DFT results

| compound | space group | functional | result |
|---|---|---|---|
| Heusler InPd$_{2}$Lu | Fm$\bar{3}$m | r2SCAN | number of 5s electrons per indium atom in filled states 1.1; normalized first moment of the occupied In 5s projected density of states about E$_{F}$ -6.17 eV; number of 5p electrons per indium atom in filled states 2.3; normalized first moment of the occupied In 5p projected density of states about E$_{F}$ -2.88 eV |
| ordered Cs$_{0.5}$Rb$_{0.5}$AlBr$_{4}$ | R$\bar{3}$ | r2SCAN+rVV10 | number of 5p electrons per cesium atom in filled states 6.0; occupied Cs 5p band center relative to the valence band maximum -6.20 eV; number of 4p electrons per rubidium atom in filled states 6.0; occupied Rb 4p band center relative to the valence band maximum -8.97 eV; number of 3p electrons per aluminum atom in filled states 1.6; number of 4p electrons per bromine atom in filled states 5.5 |
| Au$_{2}$CuMg | P4/mmm | r2SCAN | number of 3d electrons per copper atom in filled states 9.8; normalized first moment of the occupied Cu 3d projected density of states about E$_{F}$ -2.69 eV; number of 5d electrons per gold atom in filled states 9.8; normalized first moment of the occupied Au 5d projected density of states about E$_{F}$ -5.11 eV |
| MgPt4Ge2 | P42/mnm | r2SCAN | number of 5d electrons per platinum atom in filled states 9.1; normalized first moment of the occupied Pt 5d projected density of states about E$_{F}$ -3.66 eV; number of 4s electrons per germanium atom in filled states 1.5; normalized first moment of the occupied Ge 4s projected density of states about E$_{F}$ -10.02 eV; number of 4p electrons per germanium atom in filled states 3.0; normalized first moment of the occupied Ge 4p projected density of states about E$_{F}$ -4.92 eV |
| SnZnCo$_{2}$ | Fm$\bar{3}$m | r2SCAN | number of 3d electrons per cobalt atom in filled states 8.1; normalized first moment of the occupied Co 3d projected density of states about E$_{F}$ -1.65 eV; number of 3d electrons per zinc atom in filled states 10; normalized first moment of the occupied Zn 3d projected density of states about E$_{F}$ -7.51 eV; number of 5s electrons per tin atom in filled states 1.4; normalized first moment of the occupied Sn 5s projected density of states about E$_{F}$ -8.75 eV |
| In$_{3}$Sr$_{2}$Ge$_{2}$ | C2/m | r2SCAN | number of 5s electrons per indium atom in filled states 1.4; normalized first moment of the occupied In 5s projected density of states about E$_{F}$ -4.85 eV; number of 5p electrons per indium atom in filled states 2.0; normalized first moment of the occupied In 5p projected density of states about E$_{F}$ -2.74 eV; number of 4s electrons per germanium atom in filled states 1.5; normalized first moment of the occupied Ge 4s projected density of states about E$_{F}$ -8.24 eV |
| La3Ni2Ga7 | R-3m | r2SCAN | number of 5d electrons per lanthanum atom in filled states 2.3; normalized first moment of the occupied La 5d projected density of states about E$_{F}$ -2.24 eV; number of 4f electrons per lanthanum atom in filled states 0.2; normalized first moment of the occupied La 4f projected density of states about E$_{F}$ -1.38 eV; number of 3d electrons per nickel atom in filled states 8.9; normalized first moment of the occupied Ni 3d projected density of states about E$_{F}$ -1.69 eV |
| Zr$_{2}$HfN | Cmc2$_{1}$ | r2SCAN | number of 5d electrons per hafnium atom in filled states 2.7; normalized first moment of the occupied Hf 5d projected density of states about E$_{F}$ -1.85 eV; number of 4d electrons per zirconium atom in filled states 2.9; normalized first moment of the occupied Zr 4d projected density of states about E$_{F}$ -1.60 eV; number of 2p electrons per nitrogen atom in filled states 4.1; normalized first moment of the occupied N 2p projected density of states about E$_{F}$ -4.89 eV |